Computed values

Formula; Theory; Shortest distance across the interface [Å]; Interfacial dipole energy [eV]
tetragonal Sn(110)/tetragonal SrS2(112) junction; r2SCAN+rVV10; 2.69; 1.24